First-principles data

Ba2NiGe [Cm, #8] by PBEsol+DMFT => electronic heat capacity coefficient 6.680 mJ/(mol K²)
Ti2IrPtNi2Al2 [P-4m2, #115] by PBEsol+DMFT => electronic heat capacity coefficient 19.568 mJ/(mol K²)
SrCo2PAs [I4mm], (100) surface, 3.8 Å film by PBEsol+DMFT => electronic heat capacity coefficient 35.650 mJ/(mol K²)
NbWSi2C4 [P3m1, #156] by PBEsol+DMFT => electronic heat capacity coefficient 6.344 mJ/(mol K²)